Computed values

NaBaAsS3 (P21/c) by HSE06 hybrid DFT → calculated electronic band gap 2.7 eV
16H polytype of cadmium iodide (P63mc), two-dimensional crystal, 1 ML by HSE06+D3 → calculated electronic band gap 3.5 eV [lab value: bulk CdI2 (phase not stated): band gap = 3.5 eV]
CuCrSnS4 (Imma) by r2SCAN meta-GGA → calculated electronic band gap 0.7 eV [lab value: CuCrSnS4 (cubic, Fd-3m): band gap = 0.9 eV]
monoclinic Ag2MgZr2F14 (C2/m) by HSE06 hybrid DFT → calculated electronic band gap 3.0 eV
tetragonal Zr6MoRh (I4/mmm) by r2SCAN meta-GGA → calculated electronic band gap 0.0 eV
trigonal CaPdCl6 (P-31c) by HSE06 hybrid DFT → calculated electronic band gap 2.8 eV
rhombohedral Al4BP5 (R3m) by r2SCAN+D3(BJ)-ATM → calculated electronic band gap 1.4 eV
tetragonal La2PbSe (I41/amd) by HSE06 hybrid DFT → calculated electronic band gap 0.0 eV
tetragonal LaRhAu2 (P4/mmm) by HSE06 hybrid DFT → calculated electronic band gap 0.0 eV
triclinic KZn(HSO4)(SO4)·2H2O (P1) by HSE06 hybrid DFT → calculated electronic band gap 7.0 eV
monoclinic Ga3GeSbSiSe3 (P21) by r2SCANh → calculated electronic band gap 1.9 eV
monoclinic Ba2YPaO6 (C2/m) by HSE06 hybrid DFT → calculated electronic band gap 5.5 eV
LiNbO3-type lead nickelate by r2SCAN meta-GGA → calculated electronic band gap 0.0 eV
cubic aluminum niobate (AlNbO4) (F-43m) by evGW0@PBEsol → calculated electronic band gap 7.6 eV
monoclinic Sr2RhH7 (C2/c) by HSE06 hybrid DFT → calculated electronic band gap 3.7 eV
hexagonal HfAgZn (10-10) (P-62m), 6.7 Å thin film by DFT (PBEsol) → calculated electronic band gap 0.0 eV
rhombohedral ZnGa4As4S (R3m) by an optimally tuned hybrid with spin-orbit coupling → calculated electronic band gap 1.5 eV
monoclinic SrPbCdO2ICl (Cm) by HSE06 hybrid DFT → calculated electronic band gap 3.7 eV
GdGaO3 (Pnma) by r2SCAN meta-GGA → calculated electronic band gap 4.7 eV
monoclinic CsPbVSe4 (P21/c) by HSE06 hybrid DFT → calculated electronic band gap 2.1 eV
Mn4InAl (Cmmm) by HSE06 hybrid DFT (remark: doubtful: it relaxed to a cell whose proportions differ from the given one's by over 8%) → calculated electronic band gap 0.0 eV
orthorhombic Sc2Ag3Sb3 (Imm2) by r2SCAN+rVV10 → calculated electronic band gap 0.0 eV
rhombohedral CsErSe2 (R-3m) by HSEsol (remark: 4f levels left out) → calculated electronic band gap 2.5 eV
orthorhombic americium triiodide (AmI3) (Cmcm) by HSE06 hybrid DFT → calculated electronic band gap 0.6 eV
rhombohedral MgIn2HfO6 (R3) by HSE06 hybrid DFT → calculated electronic band gap 4.2 eV
cubic gallium phosphide by r2SCANh → calculated electronic band gap 2.3 eV [lab value: band gap = 2.25 eV (p-type)]
monoclinic TlCrAsO6 (C2) by HSE06 hybrid DFT → calculated electronic band gap 1.9 eV
LiTlMnCl6 (P312) by HSE06 hybrid DFT → calculated electronic band gap 1.9 eV
rhombohedral KTmS2 (R-3m) by r2SCAN meta-GGA (remark: 4f levels left out) → calculated electronic band gap 2.8 eV
Li4ZrF8 (Pnma) by HSE06 hybrid DFT → calculated electronic band gap 8.5 eV
Na2Cr2AsSe6 (C2/m) by HSE06 hybrid DFT → calculated electronic band gap 0.5 eV
trigonal Sr3ZnTc2O9 (P-3m1) by HSE06 hybrid DFT → calculated electronic band gap 1.4 eV